{"formula": "CdSiSe2S", "sg": "C2221", "xc": "r2SCAN", "cell volume [Å³]": 532.4, "number of formula units Z": 4, "volume per atom [Å³]": 26.62}
{"formula": "Cd3BeSe3Te", "sg": "P3m1", "xc": "PBEsol", "unit cell volume [Å³]": 213.4, "number of formula units Z": 1}